Simulation summary

Formula, Symmetry, System, Functional, Result
orthorhombic LaAg10Al2, Fmmm, -, r2SCAN, La 5d PDOS at EF (states/eV/La atom) 1.34; La 4f PDOS at EF (states/eV/La atom) 0.098; Ag 4d PDOS at EF (states/eV/Ag atom) 0.057; Al 3p PDOS at EF (states/eV/Al atom) 0.47
LiZrIrSn, P-43m, -, PET-OMAD-S (machine-learned potential), atomic volume 17.0 A^3/atom
NiAs-type PtSn, -, "Ag replacing Sn, substituted fraction x = 1/16", r2SCAN, density of states N(E) averaged over approximately EF ± 0.4 eV 0.347 states/eV per atom
tetragonal Sr3GeO5, P4/ncc, evaluated at temperature T = 600 K, r2SCAN, median mean free path of heat carriers 3.7 nm; median group speed of heat-conducting phonon modes 2.2 km s⁻¹; median heat-carrier lifetime 1.7 ps